Simulation summary

Task: estimate the r2SCAN result for a dilute Sn solute in Al31Sn (Pm-3m).
Answer: dopant heat of solution ΔH_sol 1.14 eV, dopant solution enthalpy ΔH_sol at the solid solubility limit 1.14 eV, solute misfit volume ΔV 11.0 Å^3 and binding energy of the impurity-vacancy pair 0.31 eV

Task: estimate the r2SCAN+rVV10 result for Ga₄BiAs₃ (P4̄3m, cubic).
Answer: Q_LSP (−ε′/ε″) at 250 nm 0.44

Task: estimate the HSE06 result for RbVF₄·2H₂O (C2/c, monoclinic).
Answer: maximum absolute local magnetic moment on V (atomic-sphere integration) 1.52 μ_B

Task: estimate the r2SCAN result for TiTa₂Si₆ (C222, orthorhombic).
Answer: bare intraband plasma frequency ħω_p 3.92 eV, lowest bare plasma energy over all polarisations 3.60 eV, first (lowest) plasmon energy 20.71 eV, solar energy absorption of an opaque layer 50 %, visible transmittance T_vis at a film thickness of 10 nm 19 % and width of the hyperbolic region 0.00 eV

Task: estimate the HSE06 result for the (110) surface of Y5CuIn4 (P4/mmm) (7.4 Å film).
Answer: density of electronic states g(E) within roughly 0.2 eV on either side of the Fermi level 0.592 states/eV per atom

Q: What does r2SCAN give for stannite-type Cu₂CoGeS₄?
A: The density ρ is 4.43 g cm⁻³, the energy above the convex hull of competing phases is -7 meV per atom and the energy of cohesion is 3.97 eV atom⁻¹.
Experimentally, it has a density of 4.348 g/cm³ (tetragonal, from X-ray lattice parameters).

Task: estimate the PBEsol result for Sc₂AsPO₆ (R3m, rhombohedral) (remark: doubtful).
Answer: effective mass of electrons 2.36 m0

Q: What does r2SCAN give for a (001)-oriented TiRhPtIn surface (I4̄m2, tetragonal) (TiIn-terminated, with RhPt beneath)?
A: The work function φ is 4.08 eV.

Q: What does r2SCAN+rVV10 give for Tl4CeU3S12 (Im-3m)?
A: The enthalpy of formation is -1.19 eV atom⁻¹.

Task: estimate the r2SCAN+rVV10 result for the Zr₃Al₃C₅(0001) [P6₃/mmc]/Nb₄N₅(100) [I4/m] interface.
Answer: work of separation (WoS) 2.14 J m⁻², shortest interfacial contact distance 1.81 Å and ΔΦ (film relative to the substrate) -1.71 eV

Task: estimate the r2SCAN result for Ag₄CdSi₂S₇ (Cc, monoclinic).
Answer: conduction-band density-of-states effective mass 0.24 m0, effective density of states in the conduction band at 300 K 3e+18 cm⁻³, splitting between the lowest and second-lowest conduction bands 0.90 eV, hole effective mass 1.4 m0, hole density-of-states effective mass 2.5 m0 and valence band effective density of states Nv at 300 K 1e+20 cm⁻³

Task: estimate the r2SCAN result for Tl₂Zn₃RhF₁₂ (C2/m, monoclinic).
Answer: energy separation between the spin-up and spin-down valence band maxima 0.01 eV and spin splitting between the conduction band edges 2.28 eV

Q: What does r2SCAN+rVV10 give for CH10AlFN2O6P2 (Cmcm)?
A: The enthalpy of formation is -1.44 eV atom⁻¹.

Task: estimate the r2SCAN+U result for Mg₂MnNbO₆ (P1, triclinic).
Answer: shear modulus G 87.3 GPa, tensile modulus 223 GPa, Poisson coefficient 0.28, density ρ 4.58 g cm⁻³, bulk modulus of elasticity 163 GPa and elastic anisotropy index Aᵁ 0.22

Task: estimate the r2SCAN+U result for Li₂CrVO₄ (C2/m, monoclinic) (600 K).
Answer: Λ_median of heat-carrying phonons 6.4 nm, median speed of heat-carrying phonons 4.5 km/s and median relaxation time τ of the heat carriers 1.4 ps

Q: What does CHGNet 0.3.0 (machine-learned potential) give for Cu₄O₃ (I4₁/amd, tetragonal) (-2.4% biaxial (110) strain at constant perpendicular cell length)?
A: The strain-induced change in total energy is 11.20 meV per atom and the average of the two in-plane principal stresses (tension taken as positive) is -6.733 GPa.

Q: What does r2SCAN+rVV10 give for a (011)-oriented PbCl2-type BaBrCl surface (Pnma, orthorhombic)?
A: The surface formation energy is 0.33 J m⁻².

Q: What does r2SCAN+rVV10 give for CsPrCdSe₃ (Cmcm, orthorhombic)?
A: The average Cs Bader charge is 0.81 e, the average Pr Bader charge is 1.90 e, the average Cd Bader charge is 0.65 e and the average Se Bader charge is -1.12 e.

Task: estimate the r2SCAN result for NaCuZr₂F₁₁ (P1̄, triclinic).
Answer: Na-projected mean phonon frequency 189 cm-1, Cu-projected mean phonon frequency 212 cm-1, Zr-projected mean phonon frequency 249 cm-1 and F-projected mean phonon frequency 288 cm-1

Task: estimate the r2SCAN result for NiPdGa (Pnma).
Answer: absorption cross section per unit volume of a small sphere in water from 400 to 700 nm 19 μm²/μm³ and absorption cross section per unit volume of a small sphere in water from 700 to 1350 nm 4.7 μm²/μm³

Task: estimate the r2SCAN result for Ti₂MoIr (Fm3̄m, cubic).
Answer: enthalpy of formation -0.68 eV atom⁻¹

Q: What does r2SCAN give for LaZr₃N₄ (P6₃/mmc, hexagonal)?
A: The bare intraband plasma frequency ħω_p is 5.06 eV, the lowest bare plasma energy over all polarisations is 4.83 eV, the first (lowest) plasmon energy is 2.68 eV, the width Δ(ħω) of the transparency band above the plasmon is 0.00 eV, the Q_LSP (−ε′/ε″) at 633 nm is 3.0 and the solar energy absorption of an opaque layer is 30 %.

Q: What does r2SCAN give for substitutional lutetium on the hafnium site (LuHf) in a-O₆₆.₆₇Hf₃₃.₃₃ (average over sites, Fermi level at the valence band maximum, relative to Lu and Hf metals, both hcp) (remark: the same calculation in HSE06 failed its lab check; a learned potential made the glass)?
A: The formation energy E^f[X^q] at q = 0 is 2.37 eV and the formation energy E^f[X^q] at q = -1 is 2.67 eV.

Q: What does r2SCAN+U give for a (201)-oriented Ca₄Mn₂O₇ surface (Cmce, orthorhombic) (CaO-terminated, with 2 O, Ca, Mn and O beneath)?
A: The outward relaxation of surface Ca atoms relative to the slab center is -0.15 Å and the outward relaxation of surface O atoms relative to the slab center is -0.22 Å.

Task: estimate the r2SCAN result for Y₂Ir₃Ge₅ (Ibam, orthorhombic).
Answer: DOS at the Fermi level 0.34 per eV per atom

Task: estimate the PBEsol result for GdAg2Zn (C2/c).
Answer: density ρ 9.306 g cm⁻³, average nearest-neighbor distance 2.718 Å, unit-cell parameter a 5.295 Å, length of lattice vector b 12.86 Å, lattice constant c 5.246 Å and conventional unit-cell parameter β 118.9 degrees

Task: estimate the r2SCAN result for KAmO₂(CO₃) (P6₃/mmc, hexagonal).
Answer: me* in the ab plane 13 m0

Q: What does r2SCAN+U give for LiV₂(PO₄)(P₂O₇) (C2, monoclinic)?
A: The total magnetic moment per atom is 0.24 μ_B/atom.

Q: What does r2SCAN with HSE06 band edges give for F on O's site in La4SiO8 (Pnma) (site 8d at 0.0 0.51 0.26)?
A: The E_ZPL (hole capture, initial charge 0) is 4.89 eV, the dFC (hole capture, initial charge state 0) is 0.96 eV, the average phonon energy ⟨ħω⟩ for hole trapping at a defect of charge 0 is 53 meV, the lower bound on the Huang–Rhys factor S for hole capture in charge state 0 is 18.1, the classical activation barrier to radiationless hole capture at a centre of charge 0 is 4.02 eV and the PL peak position for radiative hole capture by the 0 charge state is 3.93 eV.

Task: estimate the r2SCAN result for CsKAu₂ (Amm2, orthorhombic).
Answer: energy above the convex hull 24 meV per atom, energy of cohesion 2.42 eV atom⁻¹, density ρ 6.41 g cm⁻³ and energy of formation including the spin-orbit interaction -0.290 eV atom⁻¹

Q: What does r2SCAN give for BaLa₂Zn₃ (P4/mmm, tetragonal)?
A: The ρλ along the worst axis is 25.7 ×10⁻¹⁶ Ω m².

Q: What does r2SCAN+rVV10 give for the LiBr(100) [Fm3̄m]/Tb₂O₂Te(102) [I4/mmm] interface?
A: The work of separation (WoS) is 0.679 J m⁻², the shortest interfacial contact distance is 1.86 Å and the interface dipole is -0.0774 eV.